First-principles data

When CaSe2 (space group C2/c) is calculated with r²SCAN+rVV10, the formation energy relative to the convex hull is 97 meV atom⁻¹, the cohesive energy per atom is 4.00 eV per atom and the calculated density is 4.31 g/cm^3.

When CrO(PO4) (space group P-1) is calculated with r²SCAN+U+rVV10, the formation energy relative to the convex hull is 86 meV atom⁻¹ and the calculated density is 3.16 g/cm^3.

When Fr3PdF7 (space group P4/mbm) is calculated with DFT-r2SCAN, the formation energy relative to the convex hull is 0.0 meV atom⁻¹, the calculated density is 6.38 g/cm^3 and the heat of formation with spin-orbit effects included is -2.407 eV per atom.

When MnH2Cl6 (space group C2/c) is calculated with r²SCAN+U+rVV10, the formation energy relative to the convex hull is 52 meV atom⁻¹ and the calculated density is 2.33 g/cm^3.

When BiCuCr2O8 (space group I-4m2) is calculated with r²SCAN+U, the formation energy relative to the convex hull is 85 meV atom⁻¹, the calculated density is 5.31 g/cm^3 and the heat of formation with spin-orbit effects included is -1.397 eV per atom.

We ran r²SCAN+rVV10 on Ca3PuBr8 (space group R-3m) and found that its formation energy relative to the convex hull is 23 meV atom⁻¹, its cohesive energy per atom is 4.01 eV per atom, its calculated density is 4.23 g/cm^3 and its heat of formation with spin-orbit effects included is -2.122 eV per atom.

When Li10N3I (space group P-6m2) is calculated with DFT-r2SCAN, the formation energy relative to the convex hull is 0.0 meV atom⁻¹, the cohesive energy per atom is 2.84 eV per atom, the calculated density is 2.12 g/cm^3 and the heat of formation with spin-orbit effects included is -0.596 eV per atom.

We ran r²SCAN+rVV10 on K4CaCl6 (space group R-3c) and found that its formation energy relative to the convex hull is 7 meV atom⁻¹, its cohesive energy per atom is 3.69 eV per atom and its calculated density is 2.15 g/cm^3.

When Na2PtF6 (space group P4_2/mnm) is calculated with DFT-r2SCAN, the formation energy relative to the convex hull is 0.0 meV atom⁻¹, the cohesive energy per atom is 3.76 eV per atom, the calculated density is 4.72 g/cm^3 and the heat of formation with spin-orbit effects included is -2.321 eV per atom.

When K3NaPo2 (space group Ibam) is calculated with r²SCAN+rVV10, the formation energy relative to the convex hull is 36 meV atom⁻¹, the cohesive energy per atom is 2.49 eV per atom, the calculated density is 3.85 g/cm^3 and the heat of formation with spin-orbit effects included is -0.961 eV per atom.

When SrFe2(SeO3)4 (space group P2/m) is calculated with r²SCAN+U, the formation energy relative to the convex hull is 5 meV atom⁻¹ and the calculated density is 4.26 g/cm^3.

We ran r²SCAN+rVV10 on C26H24CuN6O6 (space group P-1) and found that its formation energy relative to the convex hull is 203 meV atom⁻¹, its cohesive energy per atom is 5.08 eV per atom and its calculated density is 1.61 g/cm^3.